| crystal | symmetry | functional | ⟨ε_2^inter⟩ (800–2500 nm) |
|---|---|---|---|
| Zn2Au4Y | I4/mmm | r²SCAN | 33 |